Calculated properties

Formula; Symmetry; Method; ρλ along the worst axis [×10⁻¹⁶ Ω m²]
Au9Zn4; I4/m; DFT (r2SCAN); 10.9
Ca₅Au₂; C2/c; DFT (r2SCAN); 24.5